First-principles data

With TPSS, we obtain for zinc blende gallium nitride (space group #216) (remark: doubtful: the cell isn't fully relaxed) a unit cell volume (8 atoms) of 93.04 Å³ and a volume per atom of 11.63 Å³.

With r2SCAN+rVV10, we obtain for C2 Cu1 F12 Fe2 Ge1 O4 (space group #2) a unit cell volume (Z = 2) of 568.5 Å³ and a volume per atom of 12.92 Å³.

Calculations on Ge4 Si1 Sn3 (space group #25) with GFN1-xTB (tight binding) yield a unit cell volume of 215.8 Å³, a number of formula units Z of 1 and a volume per atom of 26.98 Å³.

With PET-OMat-S (machine-learned potential), we obtain for As1 Be1 Na1 (space group #194) a unit cell volume (6 atoms) of 115.0 Å³ and a volume per atom of 19.16 Å³.